DFT results

| Crystal | Symmetry | Functional | Remark | Result |
|---|---|---|---|---|
| AlO3V | P21/m | DFT (LDA) | not the ground state | total magnetic moment 2.0 μB per formula unit |
| H4OSi | Cc | rev-vdW-DF2 | - | magnetic moment 0.00 μB/formula unit |
| K3N3O | P4/mmm | r2SCAN+rVV10 | - | magnetic moment 0.00 μB per formula unit |
| CoFe2Ti3 | Cm | DFT-PBEsol | another spin order may be lower | total magnetic moment 2.49 μB per formula unit |
| TlMnO(OH)3 | P-1 | r2SCAN+U+rVV10 | - | total spin moment per formula unit 0.00 μB |
| Ba2YAlTe5 | Cmc21 | r2SCAN+rVV10 | - | net magnetic moment per formula unit 0.00 μB |
| S4Ti3 | P-3m1 | r2SCAN+rVV10 | the magnetic order is undecided | net magnetic moment 0.00 μB/formula unit |
| GeI6Mn2 | P-31m | hybrid DFT (HSE06) | not the ground state | magnetic moment 10.00 μB per formula unit |
| Cu2Ni5 | C2/m | v2-sregTM | other calculations of this phase find no net moment | net magnetic moment 2.67 μB per formula unit |
| δ-tungsten mononitride | P-6m2 | DFT (r2SCAN) | - | total spin moment 0.00 μB per formula unit |
| AgNaO2Xe | P21/c | DFT (r2SCAN) | - | magnetic moment 0.00 μB/formula unit |
| Cs2Pd4Al3Ge2 | P-3m1 | r2SCAN+rVV10 | - | total magnetic moment per formula unit 0.00 μB |
| Br6CsRb2Y | Pc | r2SCAN+rVV10 | - | total magnetic moment per formula unit 0.00 μB |
| NiO28P7Zr4 | P1 | DFT (r2SCAN) | the magnetic order is undecided | magnetic moment 5.00 μB/formula unit |
| Pt2ReSSe5 | P3m1 | BEEF-vdW | doubtful: it relaxed to a cell whose proportions differ from the given one's by over 8%; another spin order may be lower | total magnetic moment 0.96 μB/formula unit |
| CrO2V | R-3m | DFT (r2SCAN) | not the ground state; doubtful: it relaxed to a cell whose proportions differ from the given one's by over 8% | magnetic moment per formula unit 5.92 μB |
| CrN4Ti2Zr | R3m | OFR2 | another spin order may be lower | total magnetic moment 2.11 μB/formula unit |
| Ca3Co2O7 | Cmc21 | DFT (r2SCAN) | - | magnetic moment 0.00 μB per formula unit |
| Ba2FN | I41/amd | DFT (r2SCAN) | - | net moment per formula unit 0.00 μB |
| Al2Ga2GeSb2Te | C2 | r2SCAN+rVV10 | - | magnetic moment 0.00 μB per formula unit |
| Ag2BeSnTe4 | I-4 | r2SCAN+rVV10 | - | magnetic moment 0.00 μB/formula unit |
| Zn3BeAl8O16 | I-42d | DFT (r2SCAN) | - | total spin moment 0.00 μB/formula unit |
| AlC2GaMn6 | P4/mmm | DFT (r2SCAN) | - | net moment per formula unit 0.00 μB |
| KB6 (potassium hexaboride) | Pm-3m | DFT-PBE | - | total spin moment 0.00 μB per formula unit |